DFT results

Rb vacancy in Rb2CuTaSe4 in Fddd was studied in r²SCAN+rVV10 with HSE06 band edges (remark: further charges may be stable), where its (−1/0) thermodynamic transition level above the valence band edge equals 0.64 eV and its (−1/0) thermodynamic transition level below the conduction band edge equals 2.27 eV.
Within DFT-HSE06, interstitial H in beta-Sr2SiO4 in P21/c is found to have a (−1/+1) thermodynamic transition level above the valence band edge of 4.30 eV and a (−1/+1) thermodynamic transition level below the conduction band edge of 2.04 eV.
Within r²SCAN+rVV10 with HSE06 band edges, F on Te's site in Ag2ZnSiTe4 in I-4 is found to have a (−1/+1) thermodynamic transition level above the valence band edge of 1.02 eV and a (−1/+1) thermodynamic transition level below the conduction band edge of 0.54 eV.
Sulfur replacing fluorine (SF) in BiB$_{2}$O$_{4}$F in P3$_{2}$, #145 was studied in r²SCAN with HSE06 band edges, where its (+2/+3) thermodynamic transition level above the valence band edge equals 0.87 eV, its (+2/+3) thermodynamic transition level below the conduction band edge equals 5.08 eV, its (+1/+2) thermodynamic transition level above the valence band edge equals 1.50 eV, its (+1/+2) thermodynamic transition level below the conduction band edge equals 4.45 eV, its (−1/0) thermodynamic transition level above the valence band edge equals 2.37 eV and its (−1/0) thermodynamic transition level below the conduction band edge equals 3.58 eV.
Within DFT-HSE06, manganese replacing niobium (MnNb) in scheelite NbLuO$_{4}$ is found to have a (−2/−1) thermodynamic transition level above the valence band edge of 2.62 eV, a (−2/−1) thermodynamic transition level below the conduction band edge of 2.73 eV, a (−3/−2) thermodynamic transition level above the valence band edge of 2.99 eV and a (−3/−2) thermodynamic transition level below the conduction band edge of 2.36 eV.
Within r²SCAN+rVV10 with HSE06 band edges, bromine replacing selenium (BrSe) in TlSbP$_{2}$Se$_{6}$ in P2$_{1}$, #4 (Wyckoff site 2a, x = 0.34, y = 0.41, z = 0.99) is found to have a (−1/+1) thermodynamic transition level above the valence band edge of 0.99 eV and a (−1/+1) thermodynamic transition level below the conduction band edge of 1.08 eV.
Within DD-RSH-CAM, lithium replacing zinc (LiZn) in ZnMgLa$_{2}$Te$_{5}$ in Cmc2$_{1}$, #36 is found to have a (−1/0) thermodynamic transition level above the valence band edge of 0.02 eV and a (−1/0) thermodynamic transition level below the conduction band edge of 1.39 eV.
Silicon replacing gallium (SiGa) in Ga$_{4}$CdSb$_{4}$Se in R3m, #160 (Wyckoff site 3a, x = 0, y = 0, z = 0.6) was studied in DD-RSH-CAM, where its (0/+1) thermodynamic transition level above the valence band edge equals 0.91 eV and its (0/+1) thermodynamic transition level below the conduction band edge equals 0.00 eV.